Task: estimate the revPBE+D3 result for rock salt VO (No. 225) (remark: in its own antiferromagnetic order).
Answer: total magnetic moment per atom 0.00 μB/atom

Task: estimate the r²SCAN+rVV10 result for C16H8F6O6S2 (No. 2).
Answer: VB1–VB2 splitting 1.34 eV

Task: estimate the r²SCAN+U result for CoPdPt2O6 (No. 65).
Answer: cobalt 3d occupation number per atom 7.2, Co 3d-band center vs. VBM (occupied states) -3.49 eV, palladium 4d occupation number per atom 8.5, Pd 4d-band center vs. VBM (occupied states) -2.62 eV, platinum 5d occupation number per atom 7.7 and Pt 5d-band center vs. VBM (occupied states) -4.30 eV

Q: What does r²SCAN+rVV10 shifted to the HSE06 gap give for Rb2SiSeS2 (No. 12)?
A: The direct absorption onset at α = 1 μm⁻¹ is 4.20 eV, the computed energy difference ΔE (absorption onset minus band gap) is 0.69 eV, the direct absorption onset at α = 10 μm⁻¹ is 4.60 eV, the optical absorption coefficient for vertical transitions at a wavelength of 589 nm is 0.00 per μm and the ideal solar cell efficiency for a 0.5 μm thick absorber with direct absorption only is 0.0 %.

Task: estimate the r²SCAN result for the 99Ru Mössbauer spectrum of Ni2RuInB (P4/mmm).
Answer: Ru Mössbauer isomer shift with respect to ruthenium metal -0.50 mm/s, Ru quadrupole coupling constant -0.66 mm/s, principal component of the electric field gradient at the ruthenium site -8.53 ×10²¹ V/m² and Ru quadrupolar asymmetry parameter ηQ 0.00

Q: What does r²SCAN give for PrBS3 (No. 33) (at T = 300 K)?
A: The single-grain lattice thermal conductivity κl (a axis, 100 nm grain) is 0.88 W/m·K, the κL ∥ b (within one 100 nm grain) is 0.98 W/m·K and the κL ∥ c (within one 100 nm grain) is 1.5 W/m·K.

Task: estimate the r²SCAN+rVV10 result for Li2PaSe3 (No. 71).
Answer: energy above hull (E_hull) 0.0 meV atom⁻¹, atomisation energy per atom 4.57 eV/atom, mass per unit volume 5.83 g/cm³ and E_form (SOC) -1.535 eV/atom

Q: What does r²SCAN give for SrCa2Ir (No. 63)?
A: The elastic tensor component C44 is 16.5 GPa, the elastic tensor component C55 is 28.2 GPa and the elastic tensor component C66 is 23.2 GPa.

Q: What does r²SCAN give for V2CoPt6 (No. 69)?
A: The shear modulus G is 98.2 GPa, the Young's modulus is 259 GPa, the Poisson's coefficient ν is 0.32, the mass per unit volume is 17.1 g/cm³, the bulk modulus B is 234 GPa and the universal anisotropy index A^U is 0.55.

Task: estimate the r²SCAN+rVV10 result for Cd5TeSe4 (No. 156) (at T = 300 K).
Answer: lattice component of thermal conductivity (κl) 3.1 W/m·K, lattice thermal conductivity κl in the absence of isotopic disorder 3.1 W/m·K, phonon thermal conductivity for a grain size of 100 nm 1.9 W/m·K, lattice thermal diffusivity (D_lat) 2.3 mm²/s, isochoric heat capacity Cv 1.35 MJ/(m³ K) and heat-capacity-weighted anharmonic linewidth (% of frequency) 3.1

Q: What does SevenNet-0 (machine-learned potential) give for InGeAlTe3 (No. 156)?
A: The elastic stiffness c44 is 20.11 GPa, the Poisson's ratio (Voigt–Reuss–Hill average) is 0.276, the aggregate compressional wave velocity VP is 3.104 km s⁻¹, the transverse wave speed cT in a polycrystalline solid is 1.727 km s⁻¹ and the Debye characteristic temperature from elastic data is 185.3 K.

Task: estimate the r²SCAN+rVV10 result for BaAg2GeTe4 (No. 23).
Answer: Ge–Te nearest-neighbor distance 2.59 Å, Ag–Te nearest-neighbor distance 2.73 Å and Ba–Te nearest-neighbor distance 3.59 Å